{"formula": "Ag2O2Pd", "sg": "Immm", "case": "electron transport", "xc": "r²SCAN + spin-orbit coupling", "remark": "The undoped crystal's own electrons and holes change the coefficient by 10 μV/K or more up to 10¹⁸ per cm³ at 300 K, up to 10¹⁹ at 600 K and up to 10²⁰ at 900 K, and the second set's often at heavier doping and lower temperature too. Those values hang on the gap, and on giving electrons and holes the same relaxation time. r2SCAN usually makes a gap too narrow. HSE06 gives these bands a gap of 1.10 eV", "Seebeck coefficient at 900 K (doping 1e+18 per cm³) [μV/K]": -68, "Seebeck coefficient at 900 K (doping 1e+19 per cm³) [μV/K]": -88, "Seebeck coefficient at 900 K (doping 1e+20 per cm³) [μV/K]": -190, "Seebeck coefficient at 900 K (doping 1e+21 per cm³) [μV/K]": -102}
{"formula": "AlFO4S", "sg": "C2/c", "case": "electron transport", "xc": "HSE06 + spin-orbit coupling", "Seebeck coefficient at 900 K (doping 1e+18 per cm³) [μV/K]": -553, "Seebeck coefficient at 900 K (doping 1e+19 per cm³) [μV/K]": -356, "Seebeck coefficient at 900 K (doping 1e+20 per cm³) [μV/K]": -171}
{"formula": "As4Ga5In", "sg": "R3m", "case": "hole carriers", "xc": "r²SCAN + spin-orbit coupling", "remark": "The undoped crystal's own electrons and holes change the coefficient by 10 μV/K or more up to 10²⁰ per cm³ at 300 K, up to 10²⁰ at 600 K and up to 10²⁰ at 900 K, and the second set's often at heavier doping and lower temperature too. Those values, of which some even have their sign reversed, hang on the overlap, and on giving electrons and holes the same relaxation time. r2SCAN can close a real gap. HSE06 gives these bands no gap", "Seebeck coefficient at 900 K (doping 1e+18 per cm³) [μV/K]": -9, "Seebeck coefficient at 900 K (doping 1e+19 per cm³) [μV/K]": -9, "Seebeck coefficient at 900 K (doping 1e+20 per cm³) [μV/K]": -8, "Seebeck coefficient at 900 K (doping 1e+21 per cm³) [μV/K]": -4}
{"formula": "Bi2Cl8Hg3S2", "sg": "C2/m", "case": "electron transport", "xc": "r²SCAN + spin-orbit coupling", "Seebeck coefficient at 900 K (doping 1e+18 per cm³) [μV/K]": -719, "Seebeck coefficient at 900 K (doping 1e+19 per cm³) [μV/K]": -521, "Seebeck coefficient at 900 K (doping 1e+20 per cm³) [μV/K]": -322, "Seebeck coefficient at 900 K (doping 1e+21 per cm³) [μV/K]": -118}